Calculated properties

Q: What does PET-OMAD-S+D3(BJ) (machine-learned potential) give for Sr6N2BiAs [Fm-3m]?
A: The unit cell volume is 1018 Å³ and the number of formula units Z is 4.

Q: What does r2SCAN give for FeNi7 [P-6m2]?
A: The unit cell volume is 85.57 Å³, the number of atoms in the cell is 8 and the volume per atom is 10.70 Å³.

Task: estimate the r2SCAN result for Ta2Ni2Os [I4/mmm].
Answer: unit cell volume (10 atoms) 140.8 Å³ and volume per atom 14.08 Å³

Task: estimate the r2SCAN+rVV10 result for LuOCl [R-3m].
Answer: unit cell volume (hexagonal axes) 325.3 Å³ and number of formula units Z 6

Task: estimate the r2SCAN result for KDySiS4 [P21].
Answer: unit cell volume (14 atoms) 346.5 Å³

Q: What does PBE give for V2FeSi [Fm-3m] (remark: not the ground state)?
A: The unit cell volume (Z = 4) is 202.0 Å³ and the volume per atom is 12.62 Å³.

Task: estimate the r2SCAN result for K2TiF5 [Immm].
Answer: unit cell volume (Z = 2) 270.4 Å³ and volume per atom 16.90 Å³

Task: estimate the r2SCAN+U result for Mg2Fe2O5 [Cmcm].
Answer: unit cell volume (Z = 4) 351.4 Å³